| crystal | symmetry | case | method | surface ionization potential (IP) [eV] | measured |
|---|---|---|---|---|---|
| monoclinic zirconium dioxide(110) | P2_1/c | 3.6 Å film | DFT-HSE06 | 7.48 | - |
| TlSrPb2SnV3O12(001) | P-1 | - | DFT-r2SCAN | 6.46 | - |
| orthorhombic yttrium molybdate(100) | Pbcn | top layer O, then O and MoO, from the bulk band edges | DFT-HSE06 | 9.17 | - |
| Y4GeO8 | Pnma | (010) surface, ending in half a plane of O over half a plane of Y, half a plane of Y, half a plane of O and O, from the bulk band edges | DFT-HSE06 | 5.64 | - |
| CaF2 | Pnma | (001) surface, ending in F over Ca, from the bulk band edges | DFT-HSE06 | 9.08 | CaF2 (Fm-3m): surface ionisation energy = 11.96 eV (printed as work function, Fermi energy plus half the gap) |
| Mg2SeS | R-3m | (10-14) surface, ending in Mg2SeS over Mg2SeS, from the bulk band edges | DFT-r2SCAN | 5.26 | - |
| Hg2(H4TeO6)(H6TeO6)·2H2O(010) | P-1 | top layer H (out of HO), then O (out of HO), H (out of HO), H, O (out of HO) and O, from the bulk band edges | r²SCAN+rVV10 | 5.59 | - |
| Hg3SeTe2(100) | I-4m2 | 9.1 Å film | DFT-PBEsol | 4.97 | - |
| GeSiO4(01-11) | P3_121 | top layer half a plane of GeO2, then GeO2 and Si, from the bulk band edges | DFT-r2SCAN | 8.30 | - |
| Ga2GeO5(101) | Pnnm | top layer O, then O and GaGe, from the bulk band edges | DFT-HSE06 | 8.93 | - |
| Sb2S3 | C2/m | (100) surface, ending in S over Sb and 2 S, from the bulk band edges | r²SCAN+rVV10 | 5.66 | - |
| In3GaSb4(101) | I-42m | top layer Sb, then In, from the bulk band edges | r²SCAN+rVV10 | 4.58 | - |
| Cd2Sn2SbP3(100) | C2 | top layer half a plane of P, then Cd, from the bulk band edges | DFT-HSE06 | 5.38 | - |
| Ba3YScS6 | R-3c | (01-12) surface, ending in half a plane of BaY over S, from the bulk band edges | r²SCAN+rVV10 | 3.74 | - |
| K2OsBr6 | C2/m | (001) surface, 5.9 Å film | HSE12 | 6.45 | - |
| Cd2GeAs4(100) | Pnma | top layer As, then Cd2As, from the bulk band edges | DFT-HSE06 | 4.99 | - |
| CaMg2N2 | P-3m1 | (10-12) surface, ending in half a plane of Ca over Mg, from the bulk band edges | DFT-r2SCAN | 2.71 | - |
| MnPtF6(10-11) | R-3 | top layer half a plane of Mn, then F, from the bulk band edges | DFT-HSE06 | 8.77 | - |
| tetragonal perovskite sodium tantalum oxide(102) | - | - | DFT-r2SCAN | 6.69 | - |
| ThRhSb | F-43m | (111) surface, ending in Th over Rh, from the bulk band edges | DFT-HSE06 | 3.08 | - |
| Cd4TeSe2S(110) | I-42m | top layer Cd2TeS, then Cd, from the bulk band edges | r²SCAN+rVV10 | 5.89 | - |
| KZn(HPO4)(H2PO4)·H2O(110) | P-1 | top layer H (out of HO), then H (out of HO), O (out of HO), K, O (out of HO) and H2PO, from the bulk band edges | DFT-r2SCAN | 5.80 | - |
| thortveitite-type cobalt pyroarsenate(110) | - | 5.0 Å film | DFT-r2SCAN | 6.38 | - |
| Al2MoO6(101) | P4_2/mnm | top layer O, then Al, O, O and Mo, from the bulk band edges | DFT-r2SCAN | 6.89 | - |